First-principles data

Cs2SbHCl6 (Cm, No. 8) | r2SCAN+rVV10 | mean Bader charge on cesium atoms 0.89 e | mean Bader charge on antimony atoms 1.67 e | mean Bader charge on hydrogen atoms 0.42 e | mean Bader charge on chlorine atoms -0.64 e
MnCr2F8 (I-42m), at 600 K | r2SCAN+U | wavenumber below which vibrational modes carry 50% of the heat current 84 cm⁻¹ | wavenumber below which vibrational modes carry 90% of the heat current 250 cm⁻¹
NbHf2C3 (P-3m1, No. 164) | PBEsol with spin–orbit coupling | phonon energy at 50% accumulation of the 77 K electrical resistivity 19 meV
RhMgRbH6 (F-43m, No. 216) | r2SCAN | mean electronic dielectric constant ε∞ 4.000 | n_avg (long-wavelength limit, mean over directions) 2.000 | ne − no 0.000
PaTl2Cl7 (C2/c, No. 15) | r2SCAN+rVV10 | average volume per atom 27.3 Å^3/atom
Ni5CaSi3 (Cmcm, No. 63) | r2SCAN | colour parameter L* 80 | CIE a* 1 | b* value 6 | chroma C* 6
orpiment (As2S3) (P21/c), O on S's site, site 4e at 0.39 0.62 0.9, in the growth that favours it most | r2SCAN+rVV10 with HSE06 band edges (remark: further charges may be stable) | charge-state +2 formation energy (EF at the VB maximum) 1.04 eV | charge-state 0 formation energy (EF at the VB maximum) 0.23 eV
Bi2LaTe4I (R3m, No. 160) | optB86b-vdW | crystal density 6.67 g/cc | signed distance to the hull of all other phases (positive above) 97 meV atom⁻¹
In3Ni2Zr (P6/mmm, No. 191) | vdW-DF2 | ΔEf 0.18 eV/atom
WMo3Se8 (P-6m2), +0.75% uniaxial strain along [11-20] | GFN1-xTB (tight binding) (remark: doubtful: it relaxed to a cell whose proportions differ from the given one's by over 8%) | minimum optical phonon frequency ω_min at the Γ point (imaginary modes negative) 11.79 cm⁻¹
a-Si0.67Al0.33O0.485N0.9 | r2SCAN+rVV10 (remark: a learned potential made the glass) | constant-volume specific heat (harmonic approximation, 500 K) 0.974 J g⁻¹ K⁻¹ | constant-volume specific heat (harmonic approximation, 600 K) 1.04 J g⁻¹ K⁻¹
IrRuLaB2(100) surface (I-4m2, No. 119), 5.9 Å thick film | r2SCAN | average nearest-neighbour interatomic distance 2.190 Å | film thickness (nucleus to nucleus) 4.569 Å | shortest interatomic distance d_min 1.960 Å
IrThBa2O6 (Fm-3m, No. 225) | r2SCAN | mean-field ordering temperature 315 K | paramagnetic Curie–Weiss temperature 315 K | total magnon bandwidth W_mag 222 meV
1T-titanium diselenide | r2SCAN | bulk modulus K 27 GPa
C10H12Br2O4 (P21/c, No. 14) | r2SCAN+rVV10 | energy above hull (E_hull) 244 meV atom⁻¹ | cohesive energy (E_coh) 4.58 eV/atom | crystal density 2.04 g/cc
I41/amd ScPO4(110) on Cmc21 Zn2PN3(100) | r2SCAN+rVV10 | W_sep 0.36 J m-2 | minimum interfacial distance 2.21 Å | interface dipole potential -0.63 eV